Computed values

DFT (r2SCAN) gives monoclinic nickel osmium telluride NiOsTe4 [P2_1/c] a net magnetic moment per formula unit of 0.00 μB.
WC gives Bh-ordered CoPt a net magnetic moment per formula unit of 2.20 μB.
DFT (PBE) gives trigonal cesium lead fluoride Cs2PbF6 [P-3m1] a net magnetic moment per formula unit of 0.00 μB.
DFT (r2SCAN) predicts that hexagonal tantalum chromium germanide TaCrGe [P-62m] has a net magnetic moment per formula unit of 2.30 μB.